RuNb15N16 (space group Fmm2), dilute Ru solute
functional: DFT-r2SCAN
enthalpy of solution of the dopant: 2.69 eV
enthalpy of solution of the dopant at saturation: 2.69 eV
solute misfit volume ΔV: 0.4 Å^3
vacancy–solute binding energy Eb: 0.32 eV